FeCoO2 (P3m1) / vdW-DF-C09 (remark: another spin order may be lower) / net magnetic moment 6.71 μB/formula unit
ThCr2Si2-type LaCo₂Si₂ / r²SCAN / net magnetic moment 0.00 μB/formula unit
YRh₂Zn₃ (P6/mmm, No. 191) / r²SCAN / total magnetic moment 0.00 μB per formula unit
Mg₃In₃As₃Se₂S (Pmm2, No. 25) / HSE06 / total spin moment 0.00 μB/formula unit
YNi₂Zn₃ (P6/mmm, No. 191) / r²SCAN / magnetic moment 0.00 μB/formula unit
VP₂O₇ (P2₁/c, No. 14) / r2SCAN+U / total spin moment per formula unit 0.00 μB
Cu₂Mn₂AsBi (P4mm, No. 99) / r²SCAN (remark: another spin order may be lower) / magnetic moment 8.69 μB/formula unit
Hf₂Ta₆N₉ (P6̄m2, No. 187) / r²SCAN / magnetic moment 0.00 μB per formula unit
Mg₂AsN₃ (Cc, No. 9) / HSE06 / total spin moment per formula unit 0.00 μB
Rb₄MgI₆ (R3̄c, No. 167) / r²SCAN / net magnetic moment 0.00 μB/formula unit
Pt₃Tl (Pm3̄m, No. 221) / r2SCAN+rVV10 / net magnetic moment 0.00 μB per formula unit
Fe₂CuAl₃ (P4/mmm, No. 123) / r²SCAN (remark: other calculations of this phase find no net moment) / net magnetic moment 3.02 μB per formula unit